First-principles data

Task: estimate the r2SCAN+U result for Mn3MoO6 (R-3m).
Answer: volume per atom 15.8 Å3/atom